First-principles data

[MACE-MPA-0 (machine-learned potential)] MoN in Pm-3m: volume of the unit cell (6 atoms) = 71.88 Å³
[r2SCAN+rVV10] Ga3Ir(NO2)4(NO3)16 in P1: volume of the unit cell = 971.2 Å³, number of atoms in the cell = 80
[PBE] Nd2Co3Ge5 in Ibam: volume of the unit cell (Z = 4) = 686.0 Å³
[r2SCAN+rVV10] AgGe3Te4 in Pm, #6: volume of the unit cell = 206.4 Å³, number of atoms in the cell = 8, volume per atom = 25.80 Å³
[HSE06+D3] Cd7PdCl12F6 in P312: volume of the unit cell (26 atoms) = 538.5 Å³
[HSEsol] Ba3CsGeCl3 in Pm-3m, #221: volume of the unit cell (Z = 1) = 283.5 Å³
[r2SCAN] Ag3Bi4O12 in Im-3: volume of the unit cell (Z = 2) = 555.6 Å³, volume per atom = 14.62 Å³
[HISS+SOC] Cu2CdSiSe2Te2 in C2: volume of the unit cell (16 atoms) = 401.9 Å³, volume per atom = 25.12 Å³
[PBE] FeRb3O4 in P-42c, #112: volume of the unit cell = 346.1 Å³, number of formula units Z = 2, volume per atom = 21.63 Å³
[r2SCAN] CaHfB2O6 in R-3, #148: volume of the unit cell (hexagonal axes, Z = 3) = 337.2 Å³
[PBE] half-Heusler BiPtLa in F-43m, #216: volume of the unit cell (Z = 4) = 338.8 Å³
[r2SCAN+U+rVV10] YFeO2(AsO4) in P21/m: volume of the unit cell = 211.9 Å³, number of formula units Z = 2
[r2SCAN+D3(BJ)] BaAl2SnO6 in P-3m1: volume of the unit cell = 126.4 Å³, number of formula units Z = 1
[PBEsol] Sb4Se3Te3 in C2, #5: volume of the unit cell = 583.6 Å³, number of formula units Z = 2
[r2SCAN+SOC] ZnIr3 in Cmmm, #65: volume of the unit cell = 112.6 Å³, number of formula units Z = 2
[r2SCAN+rVV10] HgCuCs2Br6 in I4/mmm, #139: volume of the unit cell = 649.4 Å³, number of formula units Z = 2